Calculated properties

Within r²SCAN, Mg2TeO5 [Cmcm] is found to have a total spin moment of 0.00 μB per formula unit.